DFT results

compound  space group  system  functional  remark  computed band gap [eV]  lab value
Y3La3Si4  Amm2, no. 38  -  r2SCAN  -  0.00  -
Rb2PtC4N4  Imma, no. 74  -  HSE06  -  3.48  -
Co4YCaGe4  P4/mmm, no. 123  -  r2SCAN  -  0.00  -
Al2Au2Y  I4/mmm, no. 139  -  HSE06  -  0.00  -
Hf6ON2  P-31m, no. 162  -  HSE06  -  0.00  -
Mn2ZnNa8O3F8  P3m1, no. 156  -  HSE06  -  1.97  -
PdRbF6(11-20) slab  R-3m, no. 166  3.9 Å film  HSE03  -  0.00  -
ScErNa2Te4  P2/m, no. 10  -  HSE06  4f levels left out  1.57  -
Nb3SIBr6  P3m1, no. 156  -  HSE06  -  1.58  -
SnHgN2  I-42d, no. 122  on the lattice of CdSnN2  optB88-vdW  -  0.00  -
SnZnCu2Se3S  P1, no. 1  -  HSE06  -  0.91  Cu2ZnSn(S0.25Se0.75)4 (alloy, kesterite, I-4): optical gap 1.1 eV (film, solar cell absorber, S/(S+Se) ratio by EDS, external quantum efficiency)
ordered CuS0.5Te0.5  P-4m2, no. 115  +2.4% biaxial strain in the (100) plane  PBEsol  -  0.00  -